When AuBa2GePd6 (C2/m, #12) is calculated with r2SCAN meta-GGA, the reflectivity at 450 nm is 52 %, the reflectivity at 550 nm is 52 %, the reflectivity at 633 nm is 52 % and the reflectivity at 650 nm is 52 %.

We ran r2SCAN meta-GGA on FeH7Li3 (Cm, #8) and found that its mean atoms-in-molecules (AIM) basin volume for Li is 3.5 Å^3, its mean atoms-in-molecules (AIM) basin volume for Fe is 10.7 Å^3 and its mean atoms-in-molecules (AIM) basin volume for H is 7.7 Å^3.

When Na2O8PTmW (Ibca, #73) is calculated with r²SCAN shifted to the HSE06 gap, the static refractive index n(0) is 1.71, the ε_inf is 2.91, the index of refraction n for 589 nm light is 1.73, the birefringence in the long-wavelength limit is 0.039, the optical birefringence at 589 nm is 0.041 and the V_d is 49.

We ran HSE06 hybrid DFT on CScSnZr (P-6m2, #187) and found that its N(E) within ~0.2 eV of E_F is 0.291 states/eV per atom.

We ran r2SCAN meta-GGA on M-NbNdO4(010) surface (terminated by 2 O over Nd) and found that its perpendicular relaxation of the outermost oxygen atoms away from the slab's central plane is -0.05 angstrom.

We ran r2SCAN meta-GGA on BNiTa (Cmcm, #63) and found that its theoretical bandgap energy is 0.0 eV.

We ran r²SCAN+rVV10 on F3GeTl (P1, #1) and found that its modulus of rigidity is 6 GPa and its tensile modulus is 15 GPa.

When Ti2Ni9Ge (P4/mmm) is calculated with r2SCAN meta-GGA, the B_0 is 214 GPa.

When BiNbO4(110) surface (Cmc21, #36) (11.3 Å thin film) is calculated with r2SCAN meta-GGA, the E_surf is 0.5 J/m2.

We ran r2SCAN meta-GGA on PrPtF7 (P21/c) and found that its DOS effective mass m_d* of the conduction band is 10 m_e, its conduction band effective density of states N_c at 300 K is 7.9e+20 cm⁻³, its energy difference between the first and second conduction bands is 0.00 eV, its hole effective mass is 9.2 m_e, its hole density-of-states effective mass is 16 m_e and its effective density of states in the valence band at 300 K is 1.6e+21 cm⁻³.

We ran r²SCAN+SOC on Pb at the Mg position (Pb_Mg) in AgMgSr2 (Fm-3m, #225) (site fraction 1/8) and found that its substitution energy E_sub is -2.0 eV.

We ran SG4 on LuHfIn (P4/nmm) and found that its N(E) within ~0.2 eV of E_F is 0.843 states/eV per atom.

We ran r²SCAN+rVV10 on RbGePo3 (P-1) and found that its mean atoms-in-molecules (AIM) basin volume for Rb is 30.3 Å^3, its mean atoms-in-molecules (AIM) basin volume for Ge is 22.5 Å^3 and its mean atoms-in-molecules (AIM) basin volume for Po is 47.3 Å^3.

When BiGe2La2 (Cmmm, #65) is calculated with r²SCAN+rVV10, the formation energy is -0.9 eV atom⁻¹.

We ran phonons alone in r²SCAN, at 300 K on Cu3Al (C2/m) and found that its electron MFP at 300 K (r²SCAN, incl. SOC correction if any) is 18.6 nm and its ρ_ph(300 K) is 5.03 μΩ-cm.

We ran r2SCAN meta-GGA on WMo7 (R-3m) and found that its reflectivity at 450 nm is 60 %, its reflectivity at 550 nm is 59 %, its reflectivity at 633 nm is 59 % and its reflectivity at 650 nm is 59 %.

When AuGa2Rh3 (P4/mmm, #123) is calculated with r2SCAN meta-GGA, the color coordinate L* is 80, the CIELAB red-green coordinate a* is -4, the CIELAB b* is 2 and the CIELAB chroma C* is 5.

We ran r2SCAN meta-GGA on B2Na3NdO6 (P21/c, #14) and found that its ε_inf is 2.75, its phonon contribution to the static permittivity is 6.97, its index of refraction (n) is 1.66, its optical birefringence is 0.047, its electronic zero-frequency reflectivity R(0) is 0.061 and its α_el is 12.9 Å³ per formula unit.

We ran r2SCAN meta-GGA on Hf6Ti2Zr (P6/mmm, #191) and found that its color coordinate L* is 80, its CIELAB red-green coordinate a* is -1, its CIELAB b* is 2 and its CIELAB chroma C* is 2.

When CaGa3Ge (Cm, #8) is calculated with r2SCAN meta-GGA, the abs. cross section per particle volume (small sphere in water, 400–700 nm) is 9.9 μm²/μm³ and the abs. cross section per particle volume (small sphere in water, 700–1350 nm) is 3.5 μm²/μm³.

We ran HSE06 + SOC on hole carriers in GeIn2Se4 (C2/m, #12) and found that its thermopower at 300 K for a doping level of 1e+18 cm⁻³ is 488 uV/K, its thermopower at 300 K for a doping level of 1e+19 cm⁻³ is 292 uV/K, its thermopower at 300 K for a doping level of 1e+20 cm⁻³ is 123 uV/K and its thermopower at 300 K for a doping level of 1e+21 cm⁻³ is 42 uV/K.

We ran PET-MAD-S 1.6 (machine-learned potential) on HfMo4Ta (Cmmm, #65) and found that its Voigt–Reuss–Hill shear modulus is 95.35 GPa, its E_VRH is 242.3 GPa, its isotropic Poisson ratio (VRH) is 0.270, its longitudinal wave velocity of the polycrystalline aggregate is 4.984 km s⁻¹, its transverse elastic wave velocity in the polycrystal is 2.796 km s⁻¹ and its θ_D from the mean sound velocity is 361.3 K.

When BaBiPd2 (Pmmn, #59) is calculated with r²SCAN+rVV10, the net magnetization is 0.0 Bohr magnetons per atom.

We ran HSE06 hybrid DFT on CrN3Ra2 (P-1, #2) and found that its theoretical minimum direct band gap is 1.80 eV, its theoretical band gap including spin-orbit coupling is 1.76 eV and its theoretical direct band gap with SOC is 1.80 eV.